Computed values

PdWZr₆ in No. 139
functional: DFT (r2SCAN)
incompressibility: 113 GPa